First-principles data

When ordered Sc2Se2.5S0.5 (C2/m, no. 12) is calculated with HSE06 with spin–orbit coupling, the Seebeck coefficient S (undoped, DOS scattering, 300 K) is 104 μV/K, the Seebeck coefficient S (undoped, DOS scattering, 600 K) is -132 μV/K and the Seebeck coefficient S (undoped, DOS scattering, 900 K) is -185 μV/K.
We ran DFT (r2SCAN) on ordered Mg0.25Cd0.75S (C2/m, no. 12) and found that its mean atomic volume is 19.7 A^3/atom.
We ran DFT (r2SCAN) on In2GaAl2As5 (I-4m2, no. 119) and found that its average electron effective mass is 0.07 m0.
When La4IrAsS2 (P2/m, no. 10) is calculated with r2SCAN+rVV10, the stiffness coefficient c44 is 33.2 GPa, the stiffness coefficient c55 is 47.4 GPa, the stiffness coefficient c66 is 29.5 GPa, the stiffness coefficient c15 is -20.0 GPa, the stiffness coefficient c25 is 9.8 GPa and the stiffness coefficient c35 is -8.4 GPa.
We ran r2SCAN+rVV10 on the HfC(100)/Bi2O2Te(103) interface and found that its shortest film–substrate distance is 2.15 Å.
When a C_P center in RuSi4P4 (P1, no. 1) (at (0.77, 0.64, 0.56), Wyckoff 1a) is calculated with r2SCAN with HSE06 band edges, the charge-state transition level (-/0) referenced to the VBM is 0.06 eV and the charge-state transition level (-/0) under the CBM is 2.18 eV.
When the LaTe(100)/Cu2ZnGeS4(001) interface is calculated with r2SCAN+rVV10, the shortest film–substrate distance is 2.59 Å and the interface dipole potential is -1.75 eV.
When K2Ti(IO3)6 (R-3, no. 148) (calculated at 600 K) is calculated with DFT (r2SCAN), the phonon thermal conductivity in the a direction inside one 100 nm grain is 1.0 W/(m·K), the grain-interior phonon thermal conductivity parallel to b at 100 nm grain size is 1.0 W/(m·K) and the lattice contribution to the thermal conductivity along c within one grain of size 100 nm is 0.93 W/(m·K).
When Rb2Mo3O9(SeO3) (P63, no. 173) is calculated with r2SCAN shifted to the HSE06 gap, the refractive index extrapolated to infinite wavelength is 2.07, the ion-clamped dielectric constant is 4.30, the optical constant n at 589 nm is 2.15, the birefringence Δn at long wavelengths is 0.047, the refractive-index anisotropy at 589 nm is 0.061 and the Abbe number is 18.
We ran r2SCAN+U on BaZnFeF7 (P21/c, no. 14) and found that its energy offset ΔE to the next same-spin valence band is 0.00 eV.
When CsNbB2O6 (Pmn21, no. 31) is calculated with DFT (r2SCAN), the powder SHG coefficient is 0.56 pm/V, the maximum SHG coefficient d for parallel pump and harmonic polarizations is 1.31 pm/V and the nonlinear optical Miller delta δM is 0.050 pm/V.
When MgIr2 on ZnTe(110) is calculated with r2SCAN with HSE06 band edges (remark: this method failed its lab check), the n-type Schottky barrier height is 0.88 eV and the p-type Schottky barrier height is 1.07 eV.
We ran r2SCAN+rVV10 on Tl2Ce2NpS6 (C2/m, no. 12) and found that its 300 K effective density of valence-band states NV is 8.4e+20 per cm³, its energy offset ΔE to the next same-spin valence band is 0.00 eV and its magnitude of the VBM offset between spin channels is 1.34 eV.
We ran DFT (r2SCAN) on TaRu3 (I4/mmm) and found that its DOS at the Fermi level (SOC included) is 0.98 per eV per atom and its SOC-corrected cohesive energy is 6.64 eV per atom.
When CeInCl4 (C2/c, no. 15) is calculated with hybrid DFT (HSE06), the largest magnitude of the magnetisation integrated over one Ce-centred atomic sphere is 0.98 μB.
When Pm-3m FeCo(110) on P-3m1 Nd2O3(01-11) is calculated with r2SCAN+rVV10 with HSE06 band edges (remark: this method failed a lab check: a barrier's change between two metals on one substrate; 4f levels left out), the n-type Schottky barrier height is 2.33 eV and the p-type Schottky barrier height is 2.94 eV.
When Y2AgCuO4 (P-6m2) is calculated with DFT (r2SCAN), the electron Fröhlich coupling constant is 1.79, the electron-polaron binding energy Eb is 105 meV, the polaronic electron mass is 1.3 m0, the Fröhlich polaron coupling constant for holes is 4.04, the h⁺ polaron binding energy is 251 meV and the effective longitudinal optical phonon frequency is 57 meV.
We ran r2SCAN+rVV10 on CuAuSe2 (C2/m, no. 12) and found that its ⟨V_Bader⟩(Cu) is 12.9 Å3, its ⟨V_Bader⟩(Au) is 23.6 Å3 and its ⟨V_Bader⟩(Se) is 22.9 Å3.
We ran DFT (r2SCAN) on Ag12Al3Sn (P4/mmm) and found that its product of resistivity and electron mean free path along the least favourable axis is 11.9 ×10⁻¹⁶ Ω m².
When BaPd4In2Sn (R-3m, no. 166) is calculated with DFT (r2SCAN), the electronic density of states at the Fermi level N(EF) is 0.50 per eV per atom.
When Al_Si–Te_Si in c-Si is calculated with DFT (r2SCAN), the binding energy of the complex for Al_Si (q = -1) + Te_Si (q = +2) → (Al_Si–Te_Si) (q = +1) (energy cost of separating the pair) is 1.29 eV and the binding energy of the complex for Al_Si (q = -1) + Te_Si (q = +1) → (Al_Si–Te_Si) (q = 0) (energy cost of separating the pair) is 0.97 eV.
When BaPdZn (P-6m2, no. 187) is calculated with DFT (r2SCAN), the volume-normalised absorption cross-section of a small spherical particle in water over 400–700 nm is 25 μm²/μm³ and the volume-normalised absorption cross-section of a small spherical particle in water over 700–1350 nm is 7.4 μm²/μm³.
We ran HSE06+BSE on SnC2O4 (C2/c) (-1.5% biaxial strain in the (001) plane) and found that its binding energy Eb of the lowest-energy direct exciton is 1.499 eV and its EX (lowest bright state) is 2.931 eV.
When NaIn2Ga (P4/mmm, no. 123) (wavelength: 633, thickness: 10) is calculated with PBEsol, for the best-conducting or the mean polarisation, the lowest plasmon energy for the most conductive or the average polarisation is 11.07 eV.
When a N_O center in Hf3SiO8 (I-42m, no. 121) (on the 8i (0.2, 0.2, 0.42) site) is calculated with r2SCAN with HSE06 band edges, the ZPL position for electron capture by a center of charge 0 is 4.39 eV, the E_rel (e⁻ capture at q = 0) is 1.46 eV, the ⟨ħω⟩ (e⁻ capture, initial q = 0) is 58 meV, the photoluminescence peak energy for radiative recombination of a conduction-band electron with the defect in charge state 0 is 2.93 eV and the 300 K emission peak width (FWHM) for capture of a CBM electron by the 0 charge state is 0.76 eV.
As measured, Ir2Si (Pnma) has a density of 17.066 g/cm³ (X-ray). When Ir2Si (Pnma, no. 62) is calculated with DFT (r2SCAN), the calculated density is 16.98 g cm⁻³, the energy above the convex hull of competing phases is 75 meV per atom, the cohesive energy of the solid is 6.80 eV per atom and the electronic density of states at the Fermi level N(EF) is 0.45 per eV per atom.
When C2/m CuAl(001) on R-3m Bi2Te3(0001) is calculated with r2SCAN+rVV10 (remark: this method failed a lab check: work of separation), the work of separation per unit area is 0.98 J m⁻².
We ran r2SCAN+rVV10 with HSE06 band edges on AgBr(111) deposited on GeS2(001) and found that its valence band discontinuity ΔEv (positive if higher in AgBr) is 1.90 eV and its conduction band discontinuity ΔEc (positive if higher in AgBr) is 0.39 eV.
We ran DFT (r2SCAN) on Ac3TaO7 (Cmcm, no. 63) and found that its energy offset between the first and second valence bands is 0.00 eV.
When Hf2Al (I4/mcm, no. 140) is calculated with PBEsol with spin–orbit coupling, the TCR at 300 K is 0.35 % per K, the resistivity ρ at T = 77 K is 10 μΩ·cm, the lowest 8 nm nanowire resistivity among the three axes at 300 K is 44 μΩ·cm, the electronic mean free path λ at T = 300 K weighted by contribution to the current is 2.8 nm, the Drude relaxation time at 300 K is 7.3 fs and the κe (Wiedemann–Franz, 300 K) is 14 W/(m·K).
We ran DFT (r2SCAN) on Ca3As2 (Cmcm) and found that its mean atomic volume is 28.5 A^3/atom.
When AuBiS2 (R-3m, no. 166) (same cell size and shape as AgBiS2) is calculated with vdW-DF-cx, the N(E) within ~0.2 eV of EF is 0.163 states/eV per atom and the mean Fermi speed is 4.805 10⁵ m/s.